r2SCAN gives a cryolite-type sodium hexafluoroindate(011) slab a surface ionization potential of 7.80 eV.